DFT results

At the r2SCAN level, Li6ZnO4 (P42/nmc) shows a specific isochoric heat capacity cv at T = 298 K of 1.15 kJ/(kg K). At the r2SCAN+rVV10 level, In7AlP8 (F-43m) shows a pressure derivative of the band gap of 82.2 meV/GPa, a calculated bandgap volume deformation potential αV of -6.01 eV and a hydrostatic bulk modulus of 73.1 GPa. According to r2SCAN, the Mg-Ir-Cu-In compound Mg3IrCu2In3 (P-62m) has an average Bader charge of Mg of 1.57 e, an average Bader charge of Ir of -2.50 e, an average Bader charge of Cu of -0.73 e and an average Bader charge of In of -0.25 e. According to r2SCAN, the Ta-Mo compound TaMo5 (P2/m) (under uniaxial strain of +2% in the [100] direction) has a V/N of 16.1 Å3/atom.